SevenNet-0 (machine-learned potential) predicts that Mn3CdGe2 [P6/mmm, #191] has a cell volume V of 99.25 Å³, a number of atoms in the cell of 6 and a volume per atom of 16.54 Å³.
r²SCAN gives Hf2NbInC [P4/mmm, #123] a cell volume V (Z = 1) of 88.26 Å³.